| Crystal | Symmetry | Functional | Mean hole mass in HSE06 [mₑ] |
|---|---|---|---|
| Ga2ZnGeN4 | I-42m, tetragonal | HSE06 with spin-orbit coupling where it matters, averaged at 300 K, over all directions | 0.91 |